{"compound": "tetragonal B1 Ca3 N3", "space_group": "P4/mmm", "method": "r²SCAN", "average atomic basin volume of calcium from Bader analysis [Å^3]": 12.9, "average atomic basin volume of boron from Bader analysis [Å^3]": 3.7, "average atomic basin volume of nitrogen from Bader analysis [Å^3]": 19.9}